Q: What does GGA-PBE give for In2GaAsSb2 (P3m1)?
A: The volume of the conventional unit cell is 190.8 Å³ and the number of formula units Z is 1.

Q: What does optPBE-vdW give for Au2CoSn (F-43m)?
A: The volume of the conventional unit cell (Z = 4) is 284.3 Å³ and the volume per atom is 17.77 Å³.

Q: What does r²SCAN give for NaBa2Fe3O7 (R3)?
A: The unit cell volume (hexagonal axes, Z = 3) is 630.2 Å³.

Q: What does r2SCAN+rVV10 give for Y2TeI2 (P-3m1)?
A: The volume of the unit cell is 170.5 Å³, the number of formula units Z is 1 and the volume per atom is 34.10 Å³.

Task: estimate the PET-OMat-S (machine-learned potential) result for In2AlN2As (Pm).
Answer: conventional cell volume (12 atoms) 210.8 Å³

Task: estimate the r2SCAN+D3(BJ)+SOC result for WTaRu6 (P-6m2).
Answer: unit cell volume (8 atoms) 113.1 Å³ and volume per atom 14.13 Å³

Task: estimate the r2SCAN+D4 result for aurous sulfate (Ccce).
Answer: volume of the conventional unit cell 435.4 Å³ and number of atoms in the cell 28

Task: estimate the GGA-PBEsol result for LaGa6 (P4/nbm).
Answer: cell volume (Z = 2) 273.6 Å³